DFT results

Task: estimate the DFT (PBEsol) result for LiCu3 in P4/mmm.
Answer: unit cell volume 47.32 Å³ and number of formula units Z 1